ZrWSn2S8 (C2/m) was studied in DFT-r2SCAN, where its conventional cell volume equals 564.4 Å³ and its number of formula units Z equals 2.

Within LAK, zinc-blende BeSe (F-43m) is found to have a conventional cell volume of 140.7 Å³ and a number of atoms in the cell of 8.

Within DFT-r2SCAN, CuHfNiZn (F-43m) is found to have a conventional cell volume (Z = 4) of 223.5 Å³.

Within MS-B86bl, AuC2HgTa4 (P-6m2) is found to have a conventional cell volume (8 atoms) of 119.6 Å³ and a volume per atom of 14.95 Å³.

AuCuSn2 (Pnnm) was studied in MACE-MPA-0 (machine-learned potential), where its conventional cell volume (8 atoms) equals 173.5 Å³.

Within DFT-PBE, Ga4Ti2Y (I4/mmm) is found to have a conventional cell volume (Z = 2) of 250.7 Å³.

CoNiSn2 (Pnnm) was studied in MACE-MPA-0 (machine-learned potential), where its conventional cell volume equals 138.9 Å³ and its number of atoms in the cell equals 8.

Nb2Te (P4/nmm) was studied in r²SCAN+rVV10, where its conventional cell volume (Z = 2) equals 129.6 Å³.

BaPbSe2 (R-3m) was studied in r²SCANh, where its conventional cell volume (hexagonal axes, 12 atoms) equals 395.6 Å³ and its volume per atom equals 32.97 Å³.

Within DFT-r2SCAN, RhCuGa2 (Fm-3m) is found to have a conventional cell volume of 214.9 Å³, a number of atoms in the cell of 16 and a volume per atom of 13.43 Å³.

Within DFT-HSE06, AsSeU (I4/mmm) is found to have a conventional cell volume (Z = 4) of 275.8 Å³.

Within DFT (LDA), RhTa3 (Pm-3n) is found to have a conventional cell volume of 129.7 Å³ and a number of formula units Z of 2.